First-principles data

At the MACE-MPA-0+D3(BJ) (machine-learned potential) level, BiSbTe2 (P3m1) shows a volume of the unit cell (12 atoms) of 392.6 Å³.
According to PET-OMat-S (machine-learned potential), orthorhombic Sc2Hf5ZrN2 (#38) has a volume of the unit cell of 372.8 Å³ and a number of atoms in the cell of 20.